Calculated properties

When tetragonal W2NbAl (space group P42/mmc, tetragonal) is calculated with DFT-PBEsol, the bulk modulus B_0 is 237 GPa.

When cubic NiRh3Al8 (space group Pm-3m, cubic) is calculated with DFT-HSE06, the bulk modulus B_0 is 130 GPa.

When Ta2MnFeIr2Al2 (space group P-4m2) is calculated with DFT-PBEsol, the bulk modulus B_0 is 248 GPa.

We ran DFT-r2SCAN on Ag2TaXeF11 (space group C2/c) and found that its bulk modulus B_0 is 16 GPa.

When tetragonal Ti4Ir5Ga (space group P4/mmm, tetragonal) is calculated with DFT-r2SCAN, the bulk modulus B_0 is 245 GPa.

When FeSi-type PdAl is calculated with DFT-r2SCAN, the bulk modulus B_0 is 166 GPa.

When rhombohedral Li7SbO6 (space group R3, rhombohedral) is calculated with DFT-r2SCAN, the bulk modulus B_0 is 98 GPa.

When hexagonal Ti6CoS2 (space group P-62m, hexagonal) is calculated with DFT-r2SCAN, the bulk modulus B_0 is 158 GPa.

When tetragonal Ti5Mn4Ag (space group P4/mmm, tetragonal) is calculated with DFT-r2SCAN, the bulk modulus B_0 is 91 GPa.

When tetragonal MgZrPd6 (space group P4/mmm, tetragonal) is calculated with DFT-r2SCAN, the bulk modulus B_0 is 161 GPa.

We ran DFT-r2SCAN on cubic MgZrCoRh (space group F-43m, cubic) and found that its bulk modulus B_0 is 131 GPa.

When tetragonal La2MgZn4Si3 (space group P-4m2, tetragonal) is calculated with DFT-r2SCAN, the bulk modulus B_0 is 81 GPa.